First-principles data

tetragonal Ba-Ca-Ag compound BaCa2Ag3 [P4/mmm]
functional: DFT-r2SCAN
NN Ca–Ag separation: 3.14 Å
NN Ba–Ag separation: 3.55 Å

Sr3In2O5Se [P4/mmm], on the lattice of Ba3In2O5Se
functional: DFT-r2SCAN
min. optical phonon freq. at Γ (imag. as negative): -90.08 cm^-1

hexagonal beryllium oxide (BeO) [P6_3/m]
functional: DFT-r2SCAN
magnitude of the O quadrupole coupling constant: 1.02 MHz
highest O NQR frequency: 0.295 MHz

orthorhombic cesium platinum phosphide (Cs2PtP2) [Cmcm]
functional: DFT (LDA)
atomic volume: 29.4 Å³/atom

Li2GeMoN4 [I-4], +2% biaxial strain in the (001) plane
functional: PET-OMAD-S (machine-learned potential)
min. optical phonon freq. at Γ (imag. as negative): 241.5 cm^-1

ilmenite-type CaSnO3, +1% biaxial strain in the (0001) plane
functional: DD-RSH-CAM
theoretical smallest valence-to-conduction band gap at the same k-point: 6.465 eV

SrSn(010)/GaAs(110)
functional: r²SCAN+rVV10
minimum distance across the interface d_min: 3.08 Å
interface dipole: -2.19 eV

triclinic C9H14O3 [P-1]
functional: r²SCAN+rVV10
elastic stiffness C24: 1.1 GPa
elastic stiffness C25: -1.0 GPa
elastic stiffness C26: -1.5 GPa
elastic stiffness C34: 2.7 GPa
elastic stiffness C35: -0.3 GPa
elastic stiffness C36: -1.8 GPa